| Compound | Space group | Case | Method | Result | measured |
|---|---|---|---|---|---|
| monoclinic WBa2O3F4 | #9 | F_O, 4a site at (0.06, 0.41, 0.18) | r²SCAN with HSE06 band edges | number of unpaired spins in charge state +1 0.00; number of unpaired spins in charge state 0 1 | - |
| tetragonal aluminum telluride (Al2Te5) | #87 | n-type carriers | HSE06 + spin-orbit coupling | thermoelectric power at 300 K and a carrier density of 1e+18 cm⁻³ -421 uV/K; thermoelectric power at 300 K and a carrier density of 1e+19 cm⁻³ -236 uV/K; thermoelectric power at 300 K and a carrier density of 1e+20 cm⁻³ -115 uV/K; thermoelectric power at 300 K and a carrier density of 1e+21 cm⁻³ -62 uV/K | - |
| tetragonal NbOCl3 | #113 | - | hybrid DFT (HSE06) | high-frequency relative permittivity 3.67; refractive index n 1.91; double refraction 0.058; below-gap reflectance 0.098; electronic part of the polarisability (α_el) 12.8 Å³ per formula unit | - |
| hexagonal Al5C3N | #186 | - | r²SCANh | net magnetic moment μ 0.00 Bohr magnetons per atom | - |
| MgMo0.25Cr0.75O4 | #12 | substitutionally disordered alloy | hybrid DFT (HSE06) | computed band-gap energy (incl. SOC) 3.85 eV; computed bowing parameter b of the energy gap 1.55 eV | - |
| orthorhombic Ag2BaGeS4 | #23 | - | DFT (r2SCAN) | modulus of elasticity in shear 18.1 GPa; Young's modulus 47.6 GPa; lateral contraction ratio ν 0.31; mass density 4.81 g cm⁻³; bulk modulus 38.9 GPa; universal anisotropy index A^U 0.64 | Ag2BaGeS4 (tetragonal, I-42m): density = 4.898 g/cm³ (calculated from X-ray cell) |
| tetragonal La-Mg-Rh-Bi compound La2MgRh4Bi3 | #115 | - | DFT (r2SCAN) | magnitude of e²qQ/h at the Mg site 0.819 MHz; highest Mg NQR frequency 0.246 MHz | - |
| monoclinic Mg-Pd-Ga compound Mg4PdGa | #15 | - | DFT (r2SCAN) | mean atomic volume 20.3 Å^3/atom | - |
| monoclinic lithium iron oxide (Li3Fe2O5) | #8 | - | r²SCAN+U | modulus of elasticity in shear 87 GPa; Young's modulus 211 GPa | - |
| hexagonal Co-Zn compound CoZn3 | #194 | - | DFT (r2SCAN) | nearest-neighbour Zn–Zn distance 2.58 Å; d_NN(Co–Zn) 2.60 Å | - |
| tetragonal GaAgSiS4 | #82 | Ag_Ga, in the growth regime where the defect forms most readily | r²SCAN with HSE06 band edges | formation energy E_f of the defect with charge -1 for a Fermi level at the top of the valence band 2.64 eV; formation energy E_f of the defect with charge -2 for a Fermi level at the top of the valence band 4.26 eV; formation energy E_f of the defect with charge -3 for a Fermi level at the top of the valence band 8.71 eV | - |
| V5RuGa2 | P-4m2 | - | DFT (r2SCAN) | modulus of elasticity in shear 89.2 GPa; Young's modulus 233 GPa; lateral contraction ratio ν 0.31; mass density 7.73 g cm⁻³; bulk modulus 202 GPa; universal anisotropy index A^U 0.28 | - |
| AuCd-type PtMo | - | ε_[001] = -1%, uniaxial | PET-MAD-S 1.6 (machine-learned potential) | lowest zone-centre optic mode frequency (negative when imaginary) 93.29 cm^-1 | - |
| monoclinic Sb2SiO5 | #15 | - | r²SCAN+rVV10 | net magnetic moment μ 0.00 Bohr magnetons per atom | - |
| rhombohedral calcium zirconium oxide (CaZrO3) | #148 | (0001) face, terminated by Ca over 3 O | DFT (r2SCAN) | isotropic surface stress f (tensile positive) -0.6 N/m | - |
| monoclinic sodium lithium tin oxide (Na2Li2SnO4) | #12 | ε_[100] = +3%, uniaxial | DFT (r2SCAN) | lowest zone-centre optic mode frequency (negative when imaginary) 146.7 cm^-1; average high-frequency dielectric constant 2.938; static refractive index n(0) averaged over directions 1.714 | - |